Calculations on Na2InPuTe4 (space group P2/m) with r2SCAN+rVV10 yield an energy above hull of 43 meV/atom, a cohesive energy of 3.33 eV/atom, a states at Fermi level of 0.12 per eV per atom, an unenhanced Sommerfeld coefficient of 2.32 mJ/(mol K²), a density of 6.09 g/cm³ and a formation energy with spin-orbit coupling of -0.992 eV/atom.